When Ge$_{4}$S$_{2}$Se$_{5}$Te in P3m1 is calculated with optB88-vdW, the average DOS within approximately ±0.4 eV of the Fermi level is 0.339 states/eV per atom.
When Pd$_{5}$MnCo$_{6}$Fe$_{4}$ in P-1 is calculated with BEEF-vdW, the average DOS within approximately ±0.4 eV of the Fermi level is 1.005 states/eV per atom, the spin polarisation in the vicinity of the Fermi level is -62.99 % and the largest on-site spin moment is 3.420 μ_B.
When Ru$_{2}$MoCr$_{3}$ in R-3m is calculated with WC, the average DOS within approximately ±0.4 eV of the Fermi level is 0.803 states/eV per atom.
When Ga$_{6}$PN$_{3}$Sb$_{2}$ in Cm is calculated with r2SCAN, the average DOS within approximately ±0.4 eV of the Fermi level is 0.202 states/eV per atom and the maximum phonon frequency at Γ (simulation cell) is 679.0 1/cm.
When the neutral Hf vacancy in TiHfGe in P4/nmm (supercell size: 24 atoms) is calculated with r2SCAN, the average DOS within approximately ±0.4 eV of the Fermi level is 0.828 states/eV per atom.
We ran HSE06 on Zr substituting for Ta (site 2 of 3) in Ga$_{2}$MnTa$_{3}$C$_{2}$ in P3m1 (site fraction 1/12) and found that its average DOS within approximately ±0.4 eV of the Fermi level is 0.233 states/eV per atom, its spin polarisation in the vicinity of the Fermi level is 6.56 %, its total spin magnetic moment of the cell is 13.08 μ_B and its largest on-site spin moment is 3.700 μ_B.
When Sb substituting for Fe in FeAl6 in Cmcm (1 in 4) is calculated with r2SCAN, the average DOS within approximately ±0.4 eV of the Fermi level is 0.391 states/eV per atom.
We ran LDA on RuFeBa$_{2}$O$_{6}$ in Fm-3m and found that its average DOS within approximately ±0.4 eV of the Fermi level is 0.597 states/eV per atom, its spin polarisation in the vicinity of the Fermi level is 34.66 % and its largest on-site spin moment is 3.674 μ_B.
We ran optB86b-vdW on MoBiO4 in Pnc2 and found that its average DOS within approximately ±0.4 eV of the Fermi level is 0.330 states/eV per atom, its spin polarisation in the vicinity of the Fermi level is 40.96 % and its largest on-site spin moment is 0.747 μ_B.
When AlCuPt$_{2}$ in P4/mmm is calculated with WC, the average DOS within approximately ±0.4 eV of the Fermi level is 0.206 states/eV per atom.
When PdBiAs in P213 is calculated with r2SCAN, the average DOS within approximately ±0.4 eV of the Fermi level is 0.386 states/eV per atom.
When GaCrBr$_{2}$F in P4/mmm (magnetic moments reversed on every other (100) plane) is calculated with PBEsol, the average DOS within approximately ±0.4 eV of the Fermi level is 0.264 states/eV per atom, the largest on-site spin moment is 3.540 μ_B and the ΔE vs. ferromagnetic start is 101.7 meV per Cr atom.
When RhCo$_{4}$Ru$_{3}$ in Pmm2 is calculated with r2SCAN, the average DOS within approximately ±0.4 eV of the Fermi level is 1.041 states/eV per atom, the spin polarisation in the vicinity of the Fermi level is -17.40 %, the largest on-site spin moment is 1.960 μ_B and the mixing enthalpy with respect to Pmm2 Ru$_{3}$Rh$_{5}$ and Pmm2 Ru$_{3}$Co$_{5}$ is 11.95 meV/atom.
We ran optB88-vdW on NbPtSe3Te in P3m1 and found that its average DOS within approximately ±0.4 eV of the Fermi level is 0.369 states/eV per atom.
We ran PBEsol on the neutral Hg vacancy in HgAgF$_{6}$ in P-1 (supercell size: 32 atoms) and found that its average DOS within approximately ±0.4 eV of the Fermi level is 0.482 states/eV per atom.
We ran HSE06 on Ni$_{5}$Co$_{2}$W$_{5}$ in C2/m and found that its average DOS within approximately ±0.4 eV of the Fermi level is 0.606 states/eV per atom.
We ran PBEsol on Mn$_{3}$Se$_{4}$ in P6$_{3}$/m (spin polarisation off) and found that its average DOS within approximately ±0.4 eV of the Fermi level is 1.007 states/eV per atom and its energy difference ΔE with respect to the ferromagnetically initialised state is 186.0 meV per Mn atom.
When LiSr$_{3}$ in Pm-3m is calculated with WC, the average DOS within approximately ±0.4 eV of the Fermi level is 1.074 states/eV per atom.
We ran HSEsol on the neutral Sr vacancy in Sn$_{4}$InSr in Immm (supercell size: 24 atoms) and found that its average DOS within approximately ±0.4 eV of the Fermi level is 0.395 states/eV per atom.
When WTiS$_{2}$Se$_{2}$ in P-3m1 (+1% (0001) biaxial strain) is calculated with optB88-vdW, the average DOS within approximately ±0.4 eV of the Fermi level is 0.303 states/eV per atom.
We ran PBEsol on Zr substituting for Ti (8-fold site) in Ti$_{5}$Ge$_{3}$O in P6$_{3}$/mcm (site fraction 1/20) and found that its average DOS within approximately ±0.4 eV of the Fermi level is 0.576 states/eV per atom.
We ran rev-vdW-DF2 on Pt substituting for In (site 1 of 2) in SnInSb in R3m (site fraction 1/8) and found that its average DOS within approximately ±0.4 eV of the Fermi level is 0.426 states/eV per atom.
When PdFeMn$_{2}$Ti$_{4}$ in I-4m2 is calculated with r2SCAN, the average DOS within approximately ±0.4 eV of the Fermi level is 0.472 states/eV per atom.
We ran PBEsol on In₂AlGaN₂As₂ in Pc, #7 (2/2 SL) and found that its average DOS within approximately ±0.4 eV of the Fermi level is 0.096 states/eV per atom.
When Mo$_{4}$TaTi in Cmmm is calculated with r²SCAN+SOC, the average DOS within approximately ±0.4 eV of the Fermi level is 0.620 states/eV per atom.
We ran vdW-DF3-opt1 on SnNb$_{8}$ in I4/mmm and found that its average DOS within approximately ±0.4 eV of the Fermi level is 1.075 states/eV per atom.
We ran MVS on Sn$_{3}$VS$_{7}$Se in P3m1 (-3% (0001) biaxial strain) and found that its average DOS within approximately ±0.4 eV of the Fermi level is 0.262 states/eV per atom, its spin polarisation in the vicinity of the Fermi level is 76.04 % and its largest on-site spin moment is 1.267 μ_B.
When Pt$_{5}$Ir in P2/m is calculated with optB86b-vdW, the average DOS within approximately ±0.4 eV of the Fermi level is 1.462 states/eV per atom.
We ran HSE12 on AlZnCu$_{2}$Sc$_{4}$ in R-3m and found that its average DOS within approximately ±0.4 eV of the Fermi level is 0.466 states/eV per atom.
We ran PBEsol on MoV in P4/nmm (superlattice with 4/4 periodicity) and found that its average DOS within approximately ±0.4 eV of the Fermi level is 0.913 states/eV per atom.
When Al$_{3}$Ag$_{2}$La in P6/mmm is calculated with PBEsol, the average DOS within approximately ±0.4 eV of the Fermi level is 0.327 states/eV per atom.
When P substituting for As (3-fold site) in As3Se2 in R-3m (1 in 21) is calculated with r²SCAN+D3(BJ), the average DOS within approximately ±0.4 eV of the Fermi level is 0.397 states/eV per atom.